First-principles data

r²SCAN gives a neutral S vacancy in kesterite Ag2ZnGeS4 (I-4) (S-rich) a ΔEf without atomic relaxation of 3.07 eV and a variation of the total magnetic moment of 0.0 μ_B.
r²SCAN predicts that a neutral vacancy on the Cd sublattice (V_{Cd}) in α-CdP2 (Cd-rich) has a ΔEf without atomic relaxation of 3.15 eV and a variation of the total magnetic moment of 0.0 μ_B.